First-principles data

We ran DFT-r2SCAN on tetragonal SrRh2SnSb [No. 129] and found that its unit-cell volume (10 atoms) is 219.9 Å³ and its volume per atom is 21.99 Å³.

We ran DFT-r2SCAN on trigonal HgZnO2 [No. 156] and found that its unit-cell volume is 171.1 Å³ and its number of formula units Z is 3.

When Cs2HfO3 [P21/c] is calculated with r2SCAN+D3(BJ), the unit-cell volume (Z = 12) is 1821 Å³ and the volume per atom is 25.30 Å³.

We ran r2SCAN+U on FeS2O6F2 [C2] and found that its unit-cell volume is 286.2 Å³ and its number of atoms in the cell is 22.

When monoclinic Ba2WO5 [No. 15] is calculated with MACE-MPA-0 (machine-learned potential), the unit-cell volume is 550.7 Å³, the number of atoms in the cell is 32 and the volume per atom is 17.21 Å³.

When tetragonal Mg2SeS [No. 115] is calculated with DFT-PBEsol, the unit-cell volume is 97.08 Å³ and the number of formula units Z is 1.

When cubic Hf3TaC4 [No. 221] is calculated with TPSS, the unit-cell volume (8 atoms) is 96.73 Å³.

We ran vdW-DF-cx on cubic cadmium indium sulfide [No. 227] and found that its unit-cell volume is 1287 Å³, its number of atoms in the cell is 56 and its volume per atom is 22.98 Å³.

We ran DFT-PBEsol on rhombohedral BaCa8P6 [No. 148] and found that its unit-cell volume (hexagonal axes) is 1219 Å³, its number of formula units Z is 3 and its volume per atom is 27.10 Å³.

We ran DFT-PBEsol on rhombohedral MgHf2C [No. 160] and found that its unit-cell volume (hexagonal axes, Z = 3) is 214.2 Å³.

When monoclinic La2Pd6Ga [No. 12] is calculated with DFT-r2SCAN, the unit-cell volume is 343.2 Å³ and the number of formula units Z is 2.

We ran DFT-r2SCAN on orthorhombic AgCuZrS3 [No. 62] and found that its unit-cell volume (24 atoms) is 484.1 Å³.

When tetragonal Rh4Ge5 [No. 116] is calculated with r2SCAN+rVV10, the unit-cell volume (Z = 4) is 570.2 Å³.

We ran rVV10 on monoclinic C3H9ISn [No. 11] and found that its unit-cell volume is 369.4 Å³, its number of formula units Z is 2 and its volume per atom is 13.19 Å³.

When trigonal Ge2CuS3 [No. 164] is calculated with LAK, the unit-cell volume (Z = 1) is 109.9 Å³.

We ran DFT-r2SCAN on orthorhombic Ti4Au4AlIn3 [No. 44] and found that its unit-cell volume is 429.7 Å³, its number of formula units Z is 2 and its volume per atom is 17.91 Å³.

We ran DFT-PBE on tetragonal NdCo4Si2 [No. 136] and found that its unit-cell volume is 191.0 Å³, its number of atoms in the cell is 14 and its volume per atom is 13.64 Å³.

We ran PET-OMat-S (machine-learned potential) on Sc2AlIn3N6 [P2/m] and found that its unit-cell volume is 141.7 Å³ and its number of atoms in the cell is 12.

When HfNbMnFe [F-43m] is calculated with DFT-r2SCAN, the unit-cell volume is 236.2 Å³ and the number of atoms in the cell is 16.

When Ca2Ir2RuAu [C2/m] is calculated with vdW-DF3-opt2, the unit-cell volume is 219.8 Å³ and the number of formula units Z is 2.

When tetragonal Cu8TlAl27As18Se18 [No. 115] is calculated with r2SCANh, the unit-cell volume is 1629 Å³ and the number of formula units Z is 1.

We ran DFT-PBEsol on cubic CsRbSnCl6 [No. 216] and found that its unit-cell volume (36 atoms) is 1072 Å³.

We ran DFT-r2SCAN on brownmillerite Sr2In2O5 and found that its unit-cell volume is 561.6 Å³, its number of formula units Z is 4 and its volume per atom is 15.60 Å³.

When tetragonal Sr2PbTiO6 [No. 99] is calculated with SevenNet-l3i5 (machine-learned potential), the unit-cell volume (Z = 1) is 150.6 Å³.